With DFT-r2SCAN, we obtain for SrMg3Zn3 (space group No. 176) a states at the Fermi level per eV per atom of its element (Sr 4d) of 0.87 and a states at the Fermi level per eV per atom of its element (Zn 3d) of 0.006.